DFT results

Task: estimate the r2SCAN with HSE06 band edges result for an α-FeSi2/Si(110) stack, with Bi segregated at the interface (remark: this method failed its lab check).
Answer: Schottky barrier Φn 0.25 eV and Schottky barrier Φp 0.87 eV

Task: estimate the r2SCAN+rVV10 with HSE06 band edges result for cubic ZnAl2O4(100) covered by TaN(10-10) [P-6m2] (remark: this method failed a lab check: a barrier's change between two metals on one substrate).
Answer: Schottky barrier Φn 0.912 eV and Schottky barrier Φp 5.13 eV

Q: What does r2SCAN with hybrid band edges give for a-Sr0.8Si0.2O1.2/InP (remark: a learned potential made the glass; this method failed its lab check)?
A: The CBM of Sr0.8Si0.2O1.2 relative to InP is 2.122 eV and the VBM of InP relative to Sr0.8Si0.2O1.2 is 1.636 eV.

Q: What does r2SCAN with HSE06 band edges give for Nb3Sn on SiGe(110) (remark: this method failed its lab check)?
A: The Schottky barrier Φn is 0.61 eV and the Schottky barrier Φp is 0.42 eV.

Task: estimate the r2SCAN+rVV10 with HSE06 band edges result for 1L SnSe contacted by Ru(10-11) (remark: the sheet didn't stay whole; this method failed a lab check: a barrier's change between two contacts, against spectra).
Answer: Schottky barrier Φn 0.608 eV and Schottky barrier Φp 0.937 eV

Task: estimate the r2SCAN+rVV10 with HSE06 band edges result for 1L MoTe2 contacted by Re(0001) (remark: this method failed a lab check: a barrier's change between two contacts, against spectra).
Answer: Schottky barrier Φn 0.590 eV and Schottky barrier Φp 0.786 eV

Q: What does r2SCAN+rVV10 with HSE06 band edges give for tetragonal HfO2(100) covered by hexagonal Ti(0001), fit 4 (remark: this method failed a lab check: a barrier's change between two metals on one substrate)?
A: The Schottky barrier Φn is 1.07 eV and the Schottky barrier Φp is 5.23 eV.

Task: estimate the r2SCAN+rVV10 with HSE06 band edges result for 1L GaTe contacted by As(0001) (remark: this method failed a lab check: a barrier's change between two contacts, against spectra).
Answer: Schottky barrier Φn 0.677 eV and Schottky barrier Φp 1.445 eV

Q: What does r2SCAN with HSE06 band edges give for a CrP2/β-Ga2O3(100) stack (remark: this method failed its lab check)?
A: The Schottky barrier Φn is 1.39 eV and the Schottky barrier Φp is 2.80 eV.

Task: estimate the r2SCAN+rVV10 with HSE06 band edges result for cubic SrO(100) covered by rock-salt NdTe(100) (remark: this method failed a lab check: a barrier's change between two metals on one substrate; 4f levels left out).
Answer: Schottky barrier Φn 0.76 eV and Schottky barrier Φp 4.02 eV

Q: What does r2SCAN with hybrid band edges give for a-Al0.6La0.4O0.91N0.39/4H-SiC (remark: a learned potential made the glass; this method failed a lab check: barrier for electrons)?
A: The CBM of Al0.6La0.4O0.91N0.39 relative to 4H-SiC is 0.525 eV.

Q: What does r2SCAN+rVV10 with HSE06 band edges give for cubic ZnS(110) covered by cubic YPt3(100) (remark: this method failed a lab check: a barrier's change between two metals on one substrate)?
A: The Schottky barrier Φn is 1.52 eV and the Schottky barrier Φp is 1.88 eV.

Q: What does r2SCAN with HSE06 band edges give for a Ti2N/O-terminated diamond(111) stack (remark: this method failed its lab check)?
A: The Schottky barrier Φn is 3.16 eV and the Schottky barrier Φp is 2.14 eV.

Task: estimate the r2SCAN with HSE06 band edges result for a CuAl/6H-SiC(0001) stack (remark: this method failed its lab check).
Answer: Schottky barrier Φn 1.21 eV and Schottky barrier Φp 1.70 eV

Task: estimate the r2SCAN+rVV10 with HSE06 band edges result for orthorhombic GeF2(011) covered by tetragonal TiAlN2(001) [rock salt (100)] (remark: this method failed a lab check: a barrier's change between two metals on one substrate).
Answer: Schottky barrier Φn 1.19 eV and Schottky barrier Φp 3.96 eV

Task: estimate the r2SCAN with HSE06 band edges result for WB2 on AlN(10-10) (remark: this method failed its lab check).
Answer: Schottky barrier Φn 2.45 eV and Schottky barrier Φp 3.16 eV

Q: What does r2SCAN+rVV10 with HSE06 band edges give for a film of Hf(0001) on Bi2O3(010) (remark: the interface didn't stay intact)?
A: The Schottky barrier Φn is 0.84 eV.

Task: estimate the r2SCAN+rVV10 with HSE06 band edges result for Pnma TiSi(210) on Pnma Mg2SiO4(010) (remark: this method failed a lab check: a barrier's change between two metals on one substrate).
Answer: Schottky barrier Φn 2.41 eV and Schottky barrier Φp 4.37 eV

Task: estimate the r2SCAN with HSE06 band edges result for an ErGa3/6H-SiC(0001) stack (remark: this method failed its lab check; 4f levels left out).
Answer: Schottky barrier Φn 1.76 eV and Schottky barrier Φp 1.15 eV

Task: estimate the r2SCAN with HSE06 band edges result for a ZrGe/AlN(000-1) stack (remark: this method failed its lab check).
Answer: Schottky barrier Φn 2.17 eV and Schottky barrier Φp 3.44 eV

Q: What does r2SCAN give for Ge-doped CoSi2/Si(001) interface with a half-filled Co plane (Ge on Si site) (1.69·10¹⁴ at./cm²) (remark: an idealized interface; this method failed its lab check)?
A: The electron Schottky barrier height is 0.58 eV and the Schottky barrier height for holes is 0.20 eV.

Q: What does r2SCAN+rVV10 with HSE06 band edges give for hexagonal BN(0001) covered by fcc Th(100) (remark: this method failed a lab check: a barrier's change between two metals on one substrate)?
A: The Schottky barrier Φn is 1.26 eV and the Schottky barrier Φp is 4.26 eV.

Task: estimate the r2SCAN+rVV10 with HSE06 band edges result for a film of Na(110) on BeAl2O4(100).
Answer: Schottky barrier Φn 4.46 eV

Q: What does r2SCAN+rVV10 with HSE06 band edges give for Fm-3m Pt(111) on Pnma Ca2Si(001) (remark: this method failed a lab check: a barrier's change between two metals on one substrate)?
A: The Schottky barrier Φn is 0.611 eV and the Schottky barrier Φp is 0.0658 eV.

Task: estimate the r2SCAN+rVV10 with HSE06 band edges result for 1L PtS2 contacted by PtTe (remark: this method failed a lab check: a barrier's change between two contacts, against spectra).
Answer: Schottky barrier Φn 0.86 eV and Schottky barrier Φp 1.791 eV

Task: estimate the r2SCAN with HSE06 band edges result for a Hf2Ni/H-terminated diamond(001) stack (remark: this method failed its lab check).
Answer: Schottky barrier Φn 4.08 eV and Schottky barrier Φp 1.22 eV

Q: What does r2SCAN with hybrid band edges give for a-Zr0.8Ta0.2O2.1/4H-SiC (remark: a learned potential made the glass; this method failed a lab check: barrier for electrons)?
A: The CBM of Zr0.8Ta0.2O2.1 relative to 4H-SiC is 0.253 eV.

Q: What does r2SCAN+rVV10 with HSE06 band edges give for Ccce AuSn4(001) on P-3m1 Ge2Sb2Te5(0001) (remark: this method failed a lab check: a barrier's change between two metals on one substrate)?
A: The Schottky barrier Φn is 0.00296 eV and the Schottky barrier Φp is 0.330 eV.

Q: What does r2SCAN+rVV10 with HSE06 band edges give for tetragonal MgF2(100) covered by orthorhombic Nb2B3(010), fit 2 (remark: this method failed a lab check: a barrier's change between two metals on one substrate)?
A: The Schottky barrier Φn is 2.30 eV and the Schottky barrier Φp is 7.34 eV.

Task: estimate the r2SCAN with hybrid band edges result for a-Lu2Si2O7/GaN (remark: a learned potential made the glass; this method failed a lab check: barrier for electrons).
Answer: CBM of Lu2Si2O7 relative to GaN 2.745 eV

Task: estimate the r2SCAN with hybrid band edges result for a-Zr0.8Si0.2O1.71N0.19/GaN (remark: a learned potential made the glass; this method failed a lab check: barrier for electrons).
Answer: CBM of Zr0.8Si0.2O1.71N0.19 relative to GaN 1.491 eV

Task: estimate the r2SCAN+rVV10 with HSE06 band edges result for rhombohedral CuRhO2(11-20) covered by hexagonal V2AlC(0001) (remark: this method failed a lab check: a barrier's change between two metals on one substrate).
Answer: Schottky barrier Φn 1.18 eV and Schottky barrier Φp 1.11 eV